{"formula": "Al1 N1 Sc4 Sn1", "sg": "Cmcm", "xc": "r2SCAN", "resistivity–mean free path product along the worst axis [×10⁻¹⁶ Ω m²]": 279}
{"formula": "Ca3 In4 Sc1", "sg": "P4/mmm", "xc": "r2SCAN", "resistivity–mean free path product along the worst axis [×10⁻¹⁶ Ω m²]": 20.5}
{"formula": "LiNb4O6", "sg": "Pmmm", "xc": "r2SCAN", "resistivity–mean free path product along the worst axis [×10⁻¹⁶ Ω m²]": 23.4}
{"formula": "Ag3BiCd2O6", "sg": "C2/m", "xc": "r2SCAN", "resistivity–mean free path product along the worst axis [×10⁻¹⁶ Ω m²]": 635}
{"formula": "MgRuGa", "sg": "I4mm", "xc": "r2SCAN", "resistivity–mean free path product along the worst axis [×10⁻¹⁶ Ω m²]": 16.0}
{"formula": "Cr2 V3", "sg": "I4/mmm", "xc": "r2SCAN", "resistivity–mean free path product along the worst axis [×10⁻¹⁶ Ω m²]": 8.49, "degree of spin polarization of the current [%]": -32}
{"formula": "Y4AuTe2S", "sg": "P2/m", "xc": "r2SCAN+rVV10", "resistivity–mean free path product along the worst axis [×10⁻¹⁶ Ω m²]": 47.5}
{"formula": "Al1 As1 Ru2", "sg": "P4/mmm", "xc": "r2SCAN", "resistivity–mean free path product along the worst axis [×10⁻¹⁶ Ω m²]": 13.9}
{"formula": "Al1 Au4 Mg1 Sc2", "sg": "R-3m", "xc": "r2SCAN", "resistivity–mean free path product along the worst axis [×10⁻¹⁶ Ω m²]": 13.4}
{"formula": "In1 Mg1", "sg": "C2/m", "xc": "r2SCAN", "resistivity–mean free path product along the worst axis [×10⁻¹⁶ Ω m²]": 11.5}
{"formula": "In1 Pd4 Zn3", "sg": "R-3m", "xc": "r2SCAN", "resistivity–mean free path product along the worst axis [×10⁻¹⁶ Ω m²]": 9.15}
{"formula": "Ge2 La6 S3 Se1", "sg": "C2/m", "xc": "r2SCAN+rVV10", "resistivity–mean free path product along the worst axis [×10⁻¹⁶ Ω m²]": 29.0}